Calculated properties

Formula	Space group	Theory	Remark	Result
non-crystalline germanium-arsenic-tellurium-selenium (24 at.% Ge, 31 at.% As, 8 at.% Te and 37 at.% Se)	-	r2SCAN+rVV10	a learned potential made the glass; this method failed its lab check; its conductivities tend to be low	thermal conductivity (Allen-Feldman, 600 K) 0.151 W/(m K)
N2S4	P4_2nm	r2SCAN+rVV10	-	electron eff. mass (ab plane) 1.4 m₀; effective electron mass in the c direction 2.8 m₀